First-principles data

crystal  symmetry  system  functional  remark  result
intermetallic NbRh  P4/mmm  (100) facet, a half layer of Rh termination above Nb  r2SCAN  -  directionally averaged tensile surface stress 1.7 N/m
lithium gallium bromide (LiGaBr<sub>3</sub>)  P2<sub>1</sub>/m  -  r2SCAN+rVV10  -  electron effective mass for density of states calculations 1.6 m0; 300 K effective density of conduction-band states N<sub>C</sub> 5.2e+19 cm⁻³; energy of the next conduction band above the lowest one 0.24 eV; hole effective mass m<sub>p</sub>* 3.5 m0; DOS effective mass m*<sub>DOS</sub> (holes) 6.2 m0; VB effective density of states at 300 K 3.9e+20 cm⁻³
Ta3NbN4  P-6m2  -  RPA@r2SCAN  -  formation energy from the elements -1.25 eV/atom
zirconium molybdenum nitride (ZrMoN<sub>2</sub>)  Pnma  (110) facet  r2SCAN  -  work function Φ 3.57 eV
La2PtCu4Ga3  P-4m2  -  r2SCAN  -  atomic volume 18.3 A^3/atom
calcium gold silicide (Ca<sub>3</sub>Au<sub>2</sub>Si<sub>4</sub>)  C2/m  -  r2SCAN  -  real dielectric function ε<sub>1</sub>(633 nm) 6.2; imaginary part of the dielectric constant at a wavelength of 633 nm 13
hafnium nickel silicide (HfNi<sub>2</sub>Si<sub>2</sub>)  I4/mmm  -  HSE12s+SOC  -  calculated band gap 0.00 eV
cobalt platinum selenide (CoPt<sub>2</sub>Se<sub>6</sub>)  C2/m  -  r2SCAN+rVV10  elastically unstable  C46 6.4 GPa
intermetallic La<sub>12</sub>Co<sub>5</sub>Ru  C2/m  -  r2SCAN+rVV10  -  average Bader volume per La atom 32.0 Å^3; average Bader volume per Co atom 24.8 Å^3; average Bader volume per Ru atom 30.7 Å^3
strontium tungsten oxide (Sr<sub>3</sub>WO<sub>6</sub>)  R-3  vanadium-for-W substitution, at (0, 0, 0) on Wyckoff site 3a, growth optimized to form this defect  r2SCAN with HSE06 band edges  further charges may be stable  formation energy E<sub>f</sub> of the defect with charge 0 for a Fermi level at the top of the valence band 2.47 eV; formation energy E<sub>f</sub> of the defect with charge -1 for a Fermi level at the top of the valence band 3.87 eV; formation energy E<sub>f</sub> of the defect with charge -2 for a Fermi level at the top of the valence band 7.91 eV
intermetallic CoCu  P-3m1  double counting: fixed, bands: r2scan, kelvin: 600  r2SCAN+DMFT at 600 K with a fixed double counting  -  DMFT magnetic-ion character of the band-edge states (lesser of the two edge values, 0 if there is no gap or a broad band defines it) 0.00 %
francium cobalt oxide (Fr<sub>6</sub>Co<sub>2</sub>O<sub>5</sub>)  Cm  -  r2SCAN+U+rVV10  -  atomic volume 26.6 A^3/atom
lithium tungsten oxide (Li<sub>2</sub>W<sub>2</sub>O<sub>7</sub>)  P-1  mobile holes (h⁺)  r2SCAN+SOC  The holes are so heavy that they may hop rather than move in bands, which the calculation assumes  Seebeck coefficient α for a doping density of 1e+18/cm³ at 300 K 752 uV/K; Seebeck coefficient α for a doping density of 1e+19/cm³ at 300 K 553 uV/K; Seebeck coefficient α for a doping density of 1e+20/cm³ at 300 K 355 uV/K; Seebeck coefficient α for a doping density of 1e+21/cm³ at 300 K 157 uV/K
Co<sub>80</sub>Hf<sub>20</sub> metallic glass  -  -  r2SCAN  a learned potential made the glass  ρ 10.7 g cm⁻³
cubic Mg<sub>2</sub>Si  -  CB electrons  r2SCAN+SOC  The undoped crystal's own electrons and holes change the coefficient by 10 μV/K or more up to 10¹⁹ per cm³ at 600 K and up to 10¹⁹ at 900 K, and the second set's often at heavier doping and lower temperature too. Those values hang on the gap, and on giving electrons and holes the same relaxation time. r2SCAN usually makes a gap too narrow. HSE06 gives these bands a gap of 0.55 eV  Seebeck coefficient α for a doping density of 1e+18/cm³ at 300 K -430 uV/K; Seebeck coefficient α for a doping density of 1e+19/cm³ at 300 K -240 uV/K; Seebeck coefficient α for a doping density of 1e+20/cm³ at 300 K -94 uV/K; Seebeck coefficient α for a doping density of 1e+21/cm³ at 300 K -42 uV/K
barium aluminum antimonide (Ba<sub>3</sub>Al<sub>2</sub>Sb<sub>4</sub>)  Pnma  -  HSEsol  -  calculated band gap 1.01 eV